Simulation summary

Calculations on tetragonal AlTa₈ in I4/mmm (+1% biaxial strain in the (001) plane) with hybrid DFT (HSE06) yield a calculated E_g of 0.00 eV.
Calculations on tetragonal CuPd₂Nb in I4/mmm with DFT (r2SCAN) yield a K of 204 GPa.
Calculations on tetragonal GaNi₆Nb in P4/mmm with DFT (r2SCAN) yield a product of resistivity and electron mean free path along the least favourable axis of 40.2 ×10⁻¹⁶ Ω m².
With r²SCAN+rVV10, we obtain for In2S3 in Imm2 an In 5s orbital occupancy per atom of 0.9, a centre of gravity of the occupied In 5s states with respect to the top of the valence band of -6.57 eV, an In 5p orbital occupancy per atom of 1.5, a S 3p orbital occupancy per atom of 4.6 and a centre of gravity of the occupied S 3p states with respect to the top of the valence band of -2.62 eV.
Calculations on Nb2VIr in P42/mmc with DFT (r2SCAN) yield a Fermi-level density of states g(E_F) in the presence of SOC of 0.68 per eV per atom and an E_coh (SOC) of 6.38 eV atom⁻¹.
With hybrid DFT (HSE06), we obtain for Cu2SiO4 in I41/a a calculated direct band gap of 3.60 eV.
With r²SCAN+U, we obtain for trigonal CoMgF₆ in P3̄1c a Co 3d orbital occupancy per atom of 6.6, a centre of gravity of the occupied Co 3d states with respect to the top of the valence band of -3.63 eV, a F 2p orbital occupancy per atom of 5.6 and a centre of gravity of the occupied F 2p states with respect to the top of the valence band of -2.21 eV.
With r²SCAN+rVV10, we obtain for the (001) surface of HgCd3Te4 in P-4m2 (ending in half a plane of Hg over Te) a shift of the outer Hg atoms toward the vacuum, relative to the slab midplane of -1.43 Å.
Calculations on a Sb-for-Se substitution (SbSe) (site 7 of 7) in trigonal ordered Cd₀.₅Zn₀.₅Se₀.₈₇₅Te₀.₁₂₅ in P3m1 (14.3% Sb) with DFT (r2SCAN) (remark: doubtful) yield a total spin moment m_s of the cell of 0.347 μ_B and a maximum site-projected spin moment of 0.134 μ_B.
With DFT (r2SCAN), we obtain for the tetragonal ordered W₀.₂₅Mo₀.₇₅ (0 0 1) surface in P4/mmm (outermost layer a half layer of Mo, subsurface Mo and W) a shift of the outer Mo atoms toward the vacuum, relative to the slab midplane of -0.28 Å.
With r²SCAN+rVV10, we obtain for monoclinic Bi₄Zn₂Sr₃ in C2/m a volume-specific absorption cross-section σ_abs/V of a small sphere in H₂O (400–700 nm) of 8.5 μm²/μm³ and a volume-specific absorption cross-section σ_abs/V of a small sphere in H₂O (700–1350 nm) of 2.7 μm²/μm³.
Calculations on cubic PtCa₄ in Pm3̄m with DFT (r2SCAN) yield a main component V_zz of the EFG tensor at Pt of 0.00 ×10²¹ V/m².
Calculations on a F-for-S substitution (FS) in monoclinic Cd₃Se₂S in Cc (in the growth that favours it most) with r²SCAN+rVV10 with HSE06 band edges yield a formation energy at the VBM for charge state +1 of -0.24 eV, a formation energy at the VBM for charge state 0 of 1.43 eV and a formation energy at the VBM for charge state -1 of 3.20 eV.
With r²SCAN+rVV10, we obtain for L12-ordered Pt₃Cr a density of states within about 0.4 eV of the Fermi energy of 1.080 states/eV per atom, a spin polarization near the Fermi level of 50.89 % and a maximum site-projected spin moment of 3.106 μ_B. In the lab, it shows an ordered moment of 2.22 μB (for Cr, 300 K, ordered alloy).
Calculations on CaC₂-II with hybrid DFT (HSE06) yield a ΔH_f of -0.06 eV atom⁻¹. Experimentally, CaC2 (I4/mmm) has a formation enthalpy of -58.99 kJ/mol (298 K).
With r²SCAN+rVV10, we obtain for In4As3S in I-42m an average net Bader charge per In atom of 0.85 e, an average net Bader charge per As atom of -0.81 e and an average net Bader charge per S atom of -0.97 e.
With mBEEF, we obtain for orthorhombic SnPb₂SSe₂ in Imm2 a volume per atom of 28.3 Å³ per atom.
With r²SCAN+U, we obtain for trigonal PuPaMgO₆ in P3̄1c a valence band edge splitting ΔE_v between spin channels of 0.09 eV and a conduction band edge splitting ΔE_c between spin channels of 0.43 eV.
Calculations on Fe3PtB2 in Fmm2 (on the lattice of Fe3NiB2) with HISS yield a total magnetic moment per atom of 1.34 μ_B/atom.
Calculations on triclinic Fe₂(C₂O₄)(HPO₄)₂·2H₂O in P1̄ with r²SCAN+U+rVV10 yield a C24 of 11.9 GPa, a C25 of 0.3 GPa, a C26 of -5.6 GPa, a C34 of 27.2 GPa, a C35 of -8.8 GPa and a C36 of 1.8 GPa.
With r²SCAN+rVV10, we obtain for ZnInAlTe2Se2 in P1 a rigidity modulus of 20.9 GPa, a Young's modulus of elasticity of 53.1 GPa, a lateral contraction ratio ν of 0.27, a density of 5.17 g/cc, a K of 38.1 GPa and a universal anisotropy index (5G_V/G_R + K_V/K_R − 6) of 1.2.
Calculations on 2H delafossite CrCuO₂ with r²SCAN+DMFT at 600 K yield a magnetic-ion contribution to the states at the poorer edge of the DMFT gap (0 if there is no gap or a wide band sets it) of 26 %.
Calculations on a SrV gate on amorphous HfO₂ with DFT (r2SCAN) (remark: a learned potential made the glass) yield a work function of the separated electrode of 2.694 eV and a W_sep (unrelaxed) of 2.575 J m⁻².
Calculations on cubic RuNi₄Nb in F4̄3m with DFT (r2SCAN) yield a shortest Ni–Ni bond length of 2.32 Å, a first-neighbor distance r(Nb–Ni) of 2.74 Å and a first-neighbor distance r(Ni–Ru) of 2.74 Å.
With r²SCAN+rVV10, we obtain for C14H10BrMnN2O3S in P-1 a first-neighbor distance r(Mn–Br) of 2.55 Å.
Calculations on Ca2Pt3InSi4 in P-4m2 with DFT (r2SCAN) yield a volume-specific absorption cross-section σ_abs/V of a small sphere in H₂O (400–700 nm) of 22 μm²/μm³ and a volume-specific absorption cross-section σ_abs/V of a small sphere in H₂O (700–1350 nm) of 6.9 μm²/μm³.
Calculations on orthorhombic Sn₂Pd₂NbY in Pmn2₁ with r²SCAN shifted to the HSE06 gap yield a n(0) of 4.57, a high-frequency dielectric constant of 20.9, an index of refraction at 589 nm of 4.95, a long-wavelength birefringence of 0.076, a birefringence Δn at 589 nm of 0.813 and an optical absorption edge at 1 μm⁻¹ (direct transitions only) of 1.07 eV.
Calculations on monoclinic Nb₂PdS₆ in C2/m (-2% uniaxial strain along [010]) with r²SCAN+D3(BJ) yield a volume per atom of 19.0 Å³ per atom.
Calculations on orthorhombic Co₁₂Ti₃Ta in Immm (at 3 GPa) with DFT (r2SCAN) (remark: doubtful) yield a volume per atom of 11.8 Å³ per atom.
With DFT-PBEsol, we obtain for fcc Ir in Fm3̄m (+0.8% uniaxial strain along [110]) a ρ(300 K) of 4.4 micro-ohm cm. Experimentally, unstrained Ir (Fm-3m) has a resistivity of 4.71 μΩ cm (wrought metal).
Calculations on non-crystalline Te₀.₈₄Ga₀.₀₉Ge₀.₀₇ with r²SCAN+rVV10 (remark: a learned potential made the glass; its conductivities tend to be high) yield a Cahill-Pohl lower limit to the thermal conductivity at room temperature of 0.23 W/(m·K), a high-temperature k_min from the Cahill model of 0.24 W/(m·K), a compressional wave velocity of 2.20 km s⁻¹ and a transverse sound speed c_T of 1.19 km s⁻¹.
With hybrid DFT (HSE06), we obtain for the monoclinic TaYO₄ (0 1 0) surface in P2₁/c (outermost layer O, subsurface O and YTa, from the bulk band edges) a surface electron affinity of 4.03 eV.